First-principles data

Task: estimate the LDA result for B2AsSb (R3m) (+3% uniaxial strain along [0001], other dimensions held).
Answer: hole conductivity effective mass (directional harmonic mean) 0.240 m0, energy relative to the unstrained structure 12.23 meV per atom and tension-positive uniaxial stress 8.267 GPa

Task: estimate the r2SCAN result for CsCl-type LiPd(310) surface (#221).
Answer: surface energy per unit area 1.21 J/m2

Task: estimate the r2SCAN with spin-orbit coupling result for GeCl2 (P41212).
Answer: VBM spin splitting (r2SCAN) 0.000 meV, r2SCAN spin splitting at the conduction band minimum 7 meV and valley splitting Δv of the valence band edge at the r²SCAN level 0.000 meV

Task: estimate the HSE06 result for NbOCl2 (C2).
Answer: calculated minimum direct band gap 1.96 eV

Task: estimate the r2SCAN+U result for Cl6MnRe (#148).
Answer: calculated minimum direct band gap 2.32 eV

Q: What does r2SCAN give for BaCoMnOS2 (Pmm2)?
A: The V/N is 21.1 Å³ per atom.

Task: estimate the r2SCAN+rVV10 result for BeTe4Zn3 (#215).
Answer: E_form -0.50 eV atom⁻¹

Q: What does r2SCAN give for N2Na2Si (#60)?
A: The εs is 14.4.

Task: estimate the PBE result for Cs2MnCrO4 (I-4).
Answer: conduction-band-edge exchange splitting ΔEex 0.83 eV

Q: What does r2SCAN+rVV10 give for F5Nb2O7V2 (#1)?
A: The maximum local magnetic moment is 0.65 Bohr magnetons, the volume magnetization μ0M is 0.00 T and the energetic preference for ferromagnetism over the lowest-lying alternative ordering is -4 meV per magnetic atom.

Q: What does r2SCAN+U give for GeMnO4 (#109)?
A: The maximum local magnetic moment is 2.56 Bohr magnetons, the volume magnetization μ0M is 0.00 T and the energetic preference for ferromagnetism over the lowest-lying alternative ordering is -11.6 meV per magnetic atom.

Task: estimate the r2SCAN result for AsSiZr (#129).
Answer: r2SCAN resistivity of a square wire of width 8 nm at 300 K 31.1 μΩ cm

Task: estimate the r2SCAN+rVV10 result for Li5Pd8Pb3 (Pm-3m).
Answer: magnetization M 0.00 Bohr magnetons per atom

Task: estimate the HSE06@PBE result for GeSiC2 (P-6m2) (+1.5% shear strain between [11-20] and [0001]).
Answer: calculated lowest direct bandgap 2.311 eV

Task: estimate the r2SCANh result for AlCrO6Sb (#102).
Answer: r²SCANh bandgap Eg 1.60 eV and difference between the direct and fundamental band gaps (r2SCANh) 0.17 eV

Q: What does r2SCAN give for CaNi3Si2 (#191)?
A: The calculated density is 5.47 g/cc, the cohesive energy Ec is 4.82 eV atom⁻¹ and the density of states at the Fermi level is 0.66 per eV per atom.

Q: What does r2SCAN, of the electrons alone, at long wavelengths give for Li4Na5S12Ta3 (#121)?
A: The refraction index is 1.917 and the optical anisotropy Δn is 0.017.

Q: What does PBEsol give for a film, in (100) orientation, of BaClH (thickness ≈ 9 Å, Pb substituted for the outermost Ba)?
A: The thickness between the outermost atoms is 6.479 Å and the dNN between a substituted site and the rest of the film is 1.984 Å.

Q: What does PBEsol give for ScAlN2 (R-3m) (+2.25% shear strain between [0001] and [11-20])?
A: The mean nearest-neighbour (NN) spacing is 2.089 Å, the minimum first-shell distance around Sc is 2.173 Å and the maximum distance from Sc to its first-shell neighbors is 2.205 Å.

Q: What does MACE-MPA-0 (machine-learned potential) give for Mo3N4Nb (#187)?
A: The incompressibility is 394 GPa.

Q: What does r2SCAN give for ReScTi (#107)?
A: The calculated E_gap is 0.00 eV.

Task: estimate the a calculation of effective masses (r2SCAN on HSE06's structure, without spin-orbit coupling) result for YAgTe2 (P3m1).
Answer: smallest principal effective mass of holes 0.42 m0, highest hole effective mass in any crystal direction 0.58 m0, energy separation between the highest and second-highest valence bands at the VBM k-point 0.00 eV, closest approach in energy of the next band to the lowest conduction band in the vicinity of the CBM 1.27 eV and minimum splitting between the top two valence bands near the VBM 0.00 eV

Task: estimate the r2SCAN, static, by perturbation theory result for BaO3Te (#161).
Answer: powder-averaged static SHG coefficient 5.91 pm/V and static SHG d_max (parallel polarizations) 7.68 pm/V

Q: What does r2SCAN give for Ni3Se2Sr2 (#166)?
A: The V/N is 21.1 Å³ per atom.